DFT results

| crystal | symmetry | theory | result |
|---|---|---|---|
| MnFeCl4 | C2/m | r²SCAN+U+rVV10 | single-crystal elastic constant C46 3.8 GPa |
| Sr2LaF8 | Immm | r2SCAN | single-crystal elastic constant C44 37.2 GPa; single-crystal elastic constant C55 16.8 GPa; single-crystal elastic constant C66 48.1 GPa |
| Ru3NiZr4 | Pmmm | r2SCAN | single-crystal elastic constant C11 306 GPa; single-crystal elastic constant C12 115 GPa; single-crystal elastic constant C13 111 GPa; single-crystal elastic constant C22 275 GPa; single-crystal elastic constant C23 139 GPa; single-crystal elastic constant C33 276 GPa |
| Co2SrGe2 | I4/mmm | r2SCAN | single-crystal elastic constant C11 163 GPa; single-crystal elastic constant C12 20.6 GPa; single-crystal elastic constant C13 47.9 GPa; single-crystal elastic constant C33 90.1 GPa; single-crystal elastic constant C44 62.5 GPa; single-crystal elastic constant C66 53.3 GPa |
| TaS3 | P21/m | r²SCAN+rVV10 | single-crystal elastic constant C46 -0.2 GPa |
| Y4AuPSe2 | P2/m | r2SCAN | single-crystal elastic constant C46 19.7 GPa |
| CuMg4Ba | Pmma | r2SCAN | single-crystal elastic constant C44 24.7 GPa; single-crystal elastic constant C55 13.9 GPa; single-crystal elastic constant C66 31.8 GPa |
| ZrY4Sb5 | I4/m | r²SCAN+rVV10 | single-crystal elastic constant C11 160 GPa; single-crystal elastic constant C12 37.9 GPa; single-crystal elastic constant C13 19.5 GPa; single-crystal elastic constant C33 177 GPa; single-crystal elastic constant C44 28.6 GPa; single-crystal elastic constant C66 47.0 GPa |